Compound; Space group; System; Method; Remark; Result
ZnSe (110) on a CuInSe2 (110) substrate; -; -; r²SCAN+rVV10; -; "interfacial work of separation 1.05 J m-2; shortest nearest-neighbor distance across the interface 2.40 angstrom; interface dipole Δ -0.0260 eV"
BaHf5Sn3; Cmcm; -; r2SCAN meta-GGA; -; "crystallographic density D_x 9.63 g/cc; E_compound − E_competing phases 101 meV/atom; cohesive energy E_c 5.20 eV/atom; D(E_F) 0.59 per eV per atom"
IrZrSb; F-43m, cubic; -; r2SCAN meta-GGA; -; "dimensionless Fröhlich coupling strength for electrons 0.307; polaronic binding energy of a conduction electron 8.2 meV; m*_pol (electron) 0.44 mₑ; Fröhlich α (holes) 0.379; E_b (hole polaron) 10 meV; polaron effective mass m_p* (holes) 0.65 mₑ"
AlOsCoTi; F-43m, cubic; -; r2SCAN meta-GGA; -; E_f -0.7 eV/atom
CoSI; C2/m, monoclinic; -; r²SCAN + SOC; -; "hole-band spin splitting 0.00 meV; valence-band spin-splitting coefficient α 0.00 eV Å; conduction band spin-splitting energy 0.00 meV; spin-splitting coefficient α for conduction electrons 0.00 eV Å"
hafnium zirconate (HfZrO4); Pc, monoclinic; pair made of substitutional strontium on the hafnium site and substitutional yttrium on the zirconium site, ordered alloy structure; HSE06 hybrid DFT; -; "pairing energy (Sr_Hf[0] + Y_Zr[−] -> (Sr_Hf-Y_Zr)[−], positive if bound) 0.10 eV; pairing energy (Sr_Hf[2−] + Y_Zr[−] -> (Sr_Hf-Y_Zr)[3−], positive if bound) -0.25 eV"
amorphous Sn61Ga32Zn7 oxide; -; -; r²SCAN+rVV10; "a learned potential made the glass; this method failed its lab check; its conductivities tend to be low"; "Allen-Feldman thermal conductivity at 100 K 0.448 W/mK; Allen-Feldman thermal conductivity at 150 K 0.606 W/mK; Allen-Feldman thermal conductivity at 200 K 0.716 W/mK; Allen-Feldman thermal conductivity at 250 K 0.794 W/mK; Allen-Feldman thermal conductivity at 400 K 0.918 W/mK; Allen-Feldman thermal conductivity at 500 K 0.955 W/mK"
Zn6ZrHf; P-6m2, hexagonal; -; r2SCAN meta-GGA; -; "interband ε_2 at 3 eV 15; interband ε_2 at 5 eV 10"